Calculated properties

Within r²SCAN+rVV10, harmonic, tetragonal ordered Mg₀.₄Cd₀.₂Zn₀.₄Te in I4̄m2, #119 is found to have a ZPVE (r²SCAN) of 25.1 meV atom⁻¹ and a r²SCAN-calculated S_vib at 298 K of 83.0 J/(mol K).